When rhombohedral InZnAsTe (space group R3m) (at 300 K) is calculated with r²SCAN+rVV10, the frequency at 50% cumulative lattice thermal conductivity for 100 nm grains is 50 1/cm and the frequency at 90% cumulative lattice thermal conductivity for 100 nm grains is 106 1/cm.

We ran DFT (r2SCAN) on ZnBeS2 (space group Cm) (at 600 K) and found that its frequency at 50% cumulative lattice thermal conductivity for 100 nm grains is 79 1/cm and its frequency at 90% cumulative lattice thermal conductivity for 100 nm grains is 206 1/cm.